First-principles data

Formula & Symmetry & Case & Theory & Remark & Result \\
\hline
Ti4Mn2Al & R-3m & double counting: fixed, bands: r2scan, kelvin: 600 & r2SCAN+DMFT at 600 K with a fixed double counting, paramagnetic & - & band gap of the paramagnetic state from DMFT 0.0 eV; DMFT long-time local moment along one axis in the paramagnetic state, maximum over sites 1.29 μB; largest DMFT instantaneous local moment m_inst along the spin quantisation axis 2.44 μB \\
Rb2HOCl & P21/m & - & r2SCAN+D3(BJ)-ATM & - & electron effective mass 0.43 m_0 \\
AlSiP3 & Pnma & holes & HSE06 with spin–orbit coupling & - & maximum S²σ/τ at room temperature 11 ×10¹⁰ W/(m K² s); maximum S²σ/τ at 600 K 23 ×10¹⁰ W/(m K² s); maximum S²σ/τ at 900 K 33 ×10¹⁰ W/(m K² s) \\
cubic Y2O3 & Ia-3 & C on O's site & r2SCAN with HSE06 band edges & further charges may be stable & charge-state transition level (4+/3+) referenced to the VBM 2.42 eV; charge-state transition level (4+/3+) under the CBM 3.23 eV; charge-state transition level (3+/2+) referenced to the VBM 2.42 eV; charge-state transition level (3+/2+) under the CBM 3.23 eV; charge-state transition level (2+/0) referenced to the VBM 2.97 eV; charge-state transition level (2+/0) under the CBM 2.68 eV \\
chalcopyrite CdSiAs2 & I-42d & +4.5% shear strain between [110] and [001] & r2SCAN & - & total energy per atom referenced to zero strain 7.188 meV atom⁻¹; shearing stress (τ) 2.133 GPa \\
Th2SbTe & R-3m & - & r2SCAN & - & mean atomic volume 32.0 Å3/atom \\
Sn6Si3Ge & R3m & +1% uniaxial deformation along [11-20], cell otherwise fixed & r2SCAN & without LO-TO splitting & maximum zone-center phonon frequency (no LO-TO splitting) 359 cm⁻¹ \\
Sr2MgIr4Ge3 & P-4m2 & - & r2SCAN & metallic, and in good metals electrons carry most of the heat & Pugh's ratio B/G 2.37; longitudinal acoustic velocity 4.40 km s⁻¹; sound velocity vT (shear mode) 2.29 km s⁻¹; Debye sound velocity vD 2.56 km s⁻¹; ΘD 286 K; κph,min 0.70 W m⁻¹ K⁻¹ \\
MgBeSe2 & I-42d & - & PBEsol & without LO-TO splitting & maximum zone-center phonon frequency (no LO-TO splitting) 508 cm⁻¹ \\
Sr2MgSnO5 & Cmc21 & - & r2SCAN & - & hole effective mass along [001] 2.5 m_0; hole effective mass along [010] 4.6 m_0; hole effective mass along the a axis 6.2 m_0 \\
InAl3PSb3 & R3m & - & PET-OMAD-S (machine-learned potential) & - & mean atomic volume 28.1 Å3/atom \\
SrCoGe & P4/nmm & - & r2SCAN+rVV10 & - & Vzz(Sr) -2.41 ×10²¹ V/m²; EFG asymmetry parameter η at the Sr site 0.26; magnitude of the Sr quadrupole coupling constant 17.8 MHz; highest nuclear quadrupole resonance frequency of strontium 2.94 MHz; Vzz(Co) 1.40 ×10²¹ V/m²; EFG asymmetry parameter η at the Co site 0.96 \\
MnH2Br6 & C2/c & - & r2SCAN with spin–orbit coupling & - & Mn orbital moment for magnetization along [0.19 0 1] 0.063 μB; orbital magnetic moment of manganese with spins along the b axis 0.046 μB \\
Zr2BiAs & R-3m & - & r2SCAN & - & bulk modulus B0 101 GPa \\
Ca2Sn3O8 & C2/m & at 300 K & r2SCAN & - & median MFP of heat-carrying phonons 68 nm; median phonon group velocity (heat-carrying modes) 3.2 km s⁻¹; median phonon lifetime (heat-carrying modes) 19 ps \\
W2C(100) surface & Pnnm & a half layer of C termination above W & r2SCAN & - & change in distance of the outermost C atoms from the slab midplane on relaxation -0.25 angstrom \\